Simulation summary

YCu4As2 (P42/mnm) by DFT-r2SCAN -> unit-cell volume 213.9 Å³, number of atoms in the cell 14
Ti5V4C6 (P21/m) by DFT-r2SCAN -> volume of the conventional unit cell (Z = 2) 338.4 Å³
ScNi4Ag (F-43m) by DFT-r2SCAN -> cell volume (Z = 4) 310.6 Å³
MgIr2Si2 (Pmmn) by DFT-r2SCAN -> unit cell volume 153.3 Å³, number of formula units Z 2
CrFeB2 (Pmc21) by MACE-MPA-0 (machine-learned potential) -> cell volume 64.63 Å³, number of formula units Z 2
YCuGa5 (P4/mmm) by MS2 -> cell volume V (7 atoms) 123.0 Å³, volume per atom 17.57 Å³
ScB4N5 (I-4m2) by SevenNet-l3i5 (machine-learned potential) -> volume of the conventional unit cell 144.3 Å³, number of atoms in the cell 20
Nb6MoSn (Pm-3) by MS1 -> unit cell volume 143.1 Å³, number of formula units Z 1, volume per atom 17.89 Å³
CsCl-type MgRh by DFT-r2SCAN -> cell volume V (Z = 1) 29.52 Å³
alpha-quartz-type FePO4 (P3121) by r²SCAN+U -> unit cell volume 249.1 Å³, number of atoms in the cell 18, volume per atom 13.84 Å³
ZrCuAl2 (P4/mmm) by HISS -> volume of the unit cell (4 atoms) 65.24 Å³
Pt3PdGeSi3 (Pm) by DFT-r2SCAN -> unit cell volume 122.9 Å³, number of formula units Z 1
CdSeO4 (Cmcm) by RPBE -> unit cell volume 370.9 Å³, number of formula units Z 4
Hg6Se5Te (P-3m1) by DFT-PBEsol -> unit cell volume (12 atoms) 283.5 Å³, volume per atom 23.63 Å³
WZrSi2 (P21/m) by DFT-PBEsol -> unit-cell volume 124.6 Å³, number of atoms in the cell 8
zinc-blende AlP (F-43m) by GFN1-xTB (tight binding) -> unit-cell volume (Z = 4) 172.0 Å³, volume per atom 21.50 Å³
Y2In2BN5 (R-3m) by HISS -> conventional cell volume (hexagonal axes, 30 atoms) 348.5 Å³, volume per atom 11.62 Å³
Y3Ga2Ge2 (C2/m) by HSEsol -> volume of the conventional unit cell 301.2 Å³, number of atoms in the cell 14
TiNbGaAl (Pmmm) by HISS -> volume of the unit cell (Z = 1) 63.47 Å³
Cd3PbS2Te2 (Pm) by DFT (LDA) -> unit cell volume 222.7 Å³, number of formula units Z 1
MgTi(BO3)2 (R-3) by DFT-r2SCAN -> unit cell volume (hexagonal axes, Z = 3) 273.0 Å³, volume per atom 9.100 Å³
Ba5Ga5Al (P-6m2) by N12 -> cell volume (Z = 1) 325.7 Å³, volume per atom 29.61 Å³
Cr5PtPdNi3 (Amm2) by DFT-PBEsol (remark: doubtful) -> unit cell volume 238.9 Å³, number of atoms in the cell 20
NaC2S2 (C2/m) by AM05 -> unit cell volume 459.9 Å³, number of formula units Z 4, volume per atom 23.00 Å³
In4GaAs2Sb3 (Cm) by SevenNet-0+D3(BJ) (machine-learned potential) -> unit cell volume 618.4 Å³, number of formula units Z 2
MgRhGa (P4/nmm) by DFT-r2SCAN -> unit-cell volume (Z = 2) 104.3 Å³
CaPd2Zn5 (Immm) by DFT-r2SCAN -> volume of the unit cell (16 atoms) 279.7 Å³
Bi2Sn2O7 (C2/m) by r²SCAN+D3(BJ)-ATM -> unit-cell volume 379.2 Å³, number of atoms in the cell 22, volume per atom 17.23 Å³
Mo7Co6 (R-3m) by DFT-HSE06 -> unit cell volume (hexagonal axes) 494.9 Å³, number of formula units Z 3
Nb2AsP (Imm2) by RPBE -> cell volume V 138.1 Å³, number of formula units Z 2
CaZrO3 (I4/mcm) by rigid-ion Morse (force field) -> unit cell volume 267.0 Å³, number of formula units Z 4
La2PdZn (P4/mmm) by DFT-PBE -> volume of the unit cell (Z = 1) 103.3 Å³